r²SCAN predicts that orthorhombic potassium tellurate(VI) (Pnma) has a cell volume V of 542.4 Å³ and a number of atoms in the cell of 28. PBEsol+U predicts that orthorhombic SnSiO<sub>4</sub> (Cmmm) has a cell volume V of 121.7 Å³, a number of formula units Z of 2 and a volume per atom of 10.14 Å³. PET-MAD-S 1.6+D3(BJ) (machine-learned potential) gives ZrGeSeTe3 (Cmc21) a cell volume V (24 atoms) of 695.9 Å³. GGA-PBEsol gives Sn3Pb5O8 (I4mm) a cell volume V of 602.8 Å³ and a number of formula units Z of 2. HSE gives rhombohedral GaHf<sub>2</sub>C (R3m) a cell volume V (hexagonal axes, Z = 3) of 196.5 Å³. r²SCAN gives Pd3NaAg2O6 (P2/m) a cell volume V (12 atoms) of 161.4 Å³. GGA-PBEsol predicts that trigonal vanadium hemicarbide (P-3m1) has a cell volume V (Z = 1) of 31.76 Å³. LC-ωPBE predicts that tetragonal Ga<sub>2</sub>ScYN<sub>4</sub> (P4mm) has a cell volume V (8 atoms) of 90.03 Å³ and a volume per atom of 11.25 Å³. LDA predicts that VNbC2 (P-6m2) (remark: doubtful) has a cell volume V of 40.07 Å³ and a number of formula units Z of 1. PET-OMat-S (machine-learned potential) predicts that AgAl3 (P63/mmc) has a cell volume V of 147.7 Å³ and a number of atoms in the cell of 8. r2SCAN+rVV10 gives YTaGe (P4/nmm) a cell volume V of 125.2 Å³ and a number of atoms in the cell of 6. r²SCAN gives HfMnCu3Zn (R3m) (remark: not the ground state) a cell volume V (hexagonal axes) of 252.6 Å³, a number of atoms in the cell of 18 and a volume per atom of 14.03 Å³.